First-principles data

monoclinic Na₃Mg₂NpO₆ in No. 12
functional: r2SCAN+U
absolute local spin moment on Np including SOC: 1.71 μ_B
total spin magnetic moment with spin-orbit coupling: 1.88 μB per formula unit

RbUSe2 in P63/mmc
functional: r2SCAN+rVV10
absolute local spin moment on U including SOC: 2.52 μ_B
total spin magnetic moment with spin-orbit coupling: 2.89 μB per formula unit

tetragonal VMn₂CoIr₂Ga₂ in No. 115
functional: r2SCAN meta-GGA
absolute local spin moment on V including SOC: 2.23 μ_B
absolute local spin moment on Mn including SOC: 3.29 μ_B
absolute local spin moment on Co including SOC: 1.36 μ_B
total spin magnetic moment with spin-orbit coupling: 5.04 μB per formula unit

hexagonal CsNiI₃ in No. 194
functional: r2SCAN+U+rVV10
absolute local spin moment on Ni including SOC: 1.53 μ_B

RbK2PuF6 in P21/c
functional: r2SCAN+U
absolute local spin moment on Pu including SOC: 4.22 μ_B
total spin magnetic moment with spin-orbit coupling: 4.86 μB per formula unit

cubic MnTe (manganese telluride) in No. 216
functional: r2SCAN+rVV10
absolute local spin moment on Mn including SOC: 4.33 μ_B

tetragonal Na₂UCl₆ in No. 136
functional: r2SCAN+U
absolute local spin moment on U including SOC: 1.77 μ_B
total spin magnetic moment with spin-orbit coupling: 1.89 μB per formula unit

hexagonal GdUH₂I₄ in No. 187
functional: r2SCAN+rVV10
absolute local spin moment on Gd including SOC: 6.87 μ_B
absolute local spin moment on U including SOC: 2.23 μ_B
total spin magnetic moment with spin-orbit coupling: 2.89 μB per formula unit

orthorhombic ThU₃S₄ in No. 65
functional: r2SCAN meta-GGA
absolute local spin moment on U including SOC: 2.17 μ_B
total spin magnetic moment with spin-orbit coupling: 2.38 μB per formula unit

tetragonal CoSn₂ (cobalt distannide) in No. 140
functional: r2SCAN meta-GGA
absolute local spin moment on Co including SOC: 0.59 μ_B

tetragonal GaCrWO₆ in No. 102
functional: r2SCAN+U
absolute local spin moment on Cr including SOC: 2.41 μ_B

Cs2AgPtO4 in Amm2
functional: r2SCAN meta-GGA
absolute local spin moment on Pt including SOC: 0.34 μ_B

Ti2NiPtAl2 in P-6m2
functional: r2SCAN meta-GGA
absolute local spin moment on Ti including SOC: 0.42 μ_B

RhAu5 in Cm
functional: r2SCAN meta-GGA
absolute local spin moment on Rh including SOC: 0.84 μ_B

monoclinic Mo₂NiPt₈ in No. 12
functional: r2SCAN meta-GGA
absolute local spin moment on Ni including SOC: 0.90 μ_B
total spin magnetic moment with spin-orbit coupling: 1.08 μB per formula unit

orthorhombic CoUSe₃ in No. 62
functional: r2SCAN meta-GGA
absolute local spin moment on Co including SOC: 1.20 μ_B
absolute local spin moment on U including SOC: 1.81 μ_B
total spin magnetic moment with spin-orbit coupling: 2.90 μB per formula unit